First-principles data

formula  space group  theory  remark  result
Fe<sub>2</sub>As<sub>2</sub>O<sub>7</sub>  C2, no. 5  r2SCAN+U  -  cell volume V 269.1 Å³; number of formula units Z 2
NiAuPd<sub>3</sub>In  P-6m2, no. 187  DFT-PBEsol  -  cell volume 91.61 Å³; number of formula units Z 1
BaAg<sub>3</sub>P  Cmcm, no. 63  DFT-r2SCAN  -  cell volume 971.2 Å³; number of atoms in the cell 40
Ag<sub>2</sub>CdSiTeSe<sub>3</sub>  P1, no. 1  DFT-HSE06  -  cell volume (Z = 1) 219.2 Å³; volume per atom 27.40 Å³
TiNb<sub>2</sub>TaC<sub>4</sub>  P2/m, no. 10  BEEF-vdW  -  unit-cell volume 88.05 Å³; number of atoms in the cell 8; volume per atom 11.01 Å³
Si<sub>3</sub>GeO<sub>8</sub>  P-4m2, no. 115  DFT-PBEsol  -  volume of the conventional unit cell 215.9 Å³; number of formula units Z 1
W<sub>3</sub>MoSe<sub>8</sub>  P-6m2, no. 187  GFN1-xTB (tight binding)  doubtful: it relaxed to a cell whose proportions differ from the given one's by over 8%  volume of the unit cell 228.4 Å³; number of formula units Z 1
BaPd<sub>3</sub>Al<sub>2</sub>  P6/mmm, no. 191  DFT-r2SCAN  -  volume of the conventional unit cell (6 atoms) 116.0 Å³; volume per atom 19.33 Å³
LaCd<sub>2</sub>  P6/mmm, no. 191  DFT-PBEsol  -  cell volume (3 atoms) 75.83 Å³
Cs<sub>2</sub>NiF<sub>6</sub>  Fm-3m, no. 225  DFT-r2SCAN  -  cell volume V 704.5 Å³; number of atoms in the cell 36
Cu<sub>2</sub>CdSnSTe<sub>3</sub>  Cm, no. 8  DFT-r2SCAN  -  conventional cell volume (Z = 2) 444.2 Å³
LaScTe  P4/nmm, no. 129  DFT (LDA)  -  cell volume V 157.5 Å³; number of atoms in the cell 6
alpha-cristobalite GeO<sub>2</sub>  P4<sub>1</sub>2<sub>1</sub>2, no. 92  DFT-r2SCAN  -  volume of the unit cell (12 atoms) 176.6 Å³; volume per atom 14.72 Å³
Zr<sub>3</sub>Sb<sub>2</sub>  R-3m, no. 166  DFT-r2SCAN  -  volume of the unit cell (hexagonal axes, Z = 6) 754.2 Å³; volume per atom 25.14 Å³
Rb<sub>2</sub>BeF<sub>4</sub>  Pnma, no. 62  DFT-r2SCAN  -  unit-cell volume (28 atoms) 455.6 Å³; volume per atom 16.27 Å³
Bi<sub>2</sub>O<sub>2</sub>S  I4/mmm, no. 139  DFT-PBEsol  -  cell volume 174.3 Å³; number of atoms in the cell 10; volume per atom 17.43 Å³